## hexagonal Ba3MnN3 (P63/m), (0001) slab, 13.6 Å film
r²SCAN+rVV10 results
remark: doubtful: it includes the strain energy of another functional's geometry
surface energy per unit area: 0.62 J/m2